HSE06 run on a-Si0.4N0.4O0.2, substitutional Y on the Si site, averaged over sites (remark: this method missed its lab check in oxides; a learned potential made the glass) finished: 0 → -1 charge transition level above the valence band top, atoms fixed in the relaxed structure of charge state 0 = 2.15 eV, vertical transition level (0 → -1), depth below the conduction band minimum = 2.66 eV
HSE06 run on a-O0.5714In0.1429Ga0.1429Zn0.1429, substitutional Li on the Zn site, averaged over sites (remark: this method missed its lab check; a learned potential made the glass) finished: 0 → -1 charge transition level above the valence band top, atoms fixed in the relaxed structure of charge state 0 = 2.36 eV, vertical transition level (0 → -1), depth below the conduction band minimum = 0.33 eV
HSE06 run on a-O0.6667Si0.3333, substitutional As on the Si site, averaged over sites (remark: this method missed its lab check; a learned potential made the glass; HSE06 spreads holes too much in silica) finished: +1 → 0 charge transition level above the valence band top, atoms fixed in the relaxed structure of charge state +1 = 6.53 eV, vertical transition level (+1 → 0), depth below the conduction band minimum = 0.97 eV, 0 → +1 charge transition level above the valence band top, atoms fixed in the relaxed structure of charge state 0 = 1.14 eV, vertical transition level (0 → +1), depth below the conduction band minimum = 6.35 eV, 0 → -1 charge transition level above the valence band top, atoms fixed in the relaxed structure of charge state 0 = 5.93 eV, vertical transition level (0 → -1), depth below the conduction band minimum = 1.56 eV
HSE06 run on a-O0.6364La0.1818Hf0.1818, vacant O site, averaged over sites (remark: this method missed its lab check; a learned potential made the glass) finished: +2 → +1 charge transition level above the valence band top, atoms fixed in the relaxed structure of charge state +2 = 4.93 eV, vertical transition level (+2 → +1), depth below the conduction band minimum = 0.35 eV, +1 → +2 charge transition level above the valence band top, atoms fixed in the relaxed structure of charge state +1 = 2.46 eV, vertical transition level (+1 → +2), depth below the conduction band minimum = 2.88 eV, +1 → 0 charge transition level above the valence band top, atoms fixed in the relaxed structure of charge state +1 = 4.88 eV, vertical transition level (+1 → 0), depth below the conduction band minimum = 0.46 eV
HSE06 run on a-O0.6667Hf0.3333, substitutional Yb on the Hf site, averaged over sites (remark: this method missed its lab check; a learned potential made the glass; often inside a band) finished: -1 → -2 charge transition level above the valence band top, atoms fixed in the relaxed structure of charge state -1 = 5.84 eV, vertical transition level (-1 → -2), depth below the conduction band minimum = -0.22 eV
HSE06 run on a-O0.6Sc0.4, substitutional Nb on the Sc site, averaged over sites (remark: this method missed its lab check; a learned potential made the glass; only 3 of 6 sites gave a value) finished: -1 → 0 charge transition level above the valence band top, atoms fixed in the relaxed structure of charge state -1 = 3.73 eV, vertical transition level (-1 → 0), depth below the conduction band minimum = 1.86 eV
HSE06 run on a-O0.625Al0.25Si0.125, substitutional Cu on the Al site, averaged over sites (remark: this method missed its lab check; a learned potential made the glass; HSE06 spreads holes too much in silica; often inside a band) finished: -1 → -2 charge transition level above the valence band top, atoms fixed in the relaxed structure of charge state -1 = 5.90 eV, vertical transition level (-1 → -2), depth below the conduction band minimum = -0.16 eV
HSE06 run on a-O0.6667Hf0.1667Si0.1667, substitutional Sb on the Hf site, averaged over sites (remark: this method missed its lab check; a learned potential made the glass) finished: +1 → 0 charge transition level above the valence band top, atoms fixed in the relaxed structure of charge state +1 = 4.63 eV, vertical transition level (+1 → 0), depth below the conduction band minimum = 1.31 eV, 0 → +1 charge transition level above the valence band top, atoms fixed in the relaxed structure of charge state 0 = 1.00 eV, vertical transition level (0 → +1), depth below the conduction band minimum = 4.94 eV, 0 → -1 charge transition level above the valence band top, atoms fixed in the relaxed structure of charge state 0 = 3.78 eV, vertical transition level (0 → -1), depth below the conduction band minimum = 2.16 eV
HSE06 run on a-O0.6667Sn0.3333, Ag at an interstitial site, averaged over sites (remark: this method missed its lab check; a learned potential made the glass) finished: +1 → +2 charge transition level above the valence band top, atoms fixed in the relaxed structure of charge state +1 = 0.10 eV, vertical transition level (+1 → +2), depth below the conduction band minimum = 2.20 eV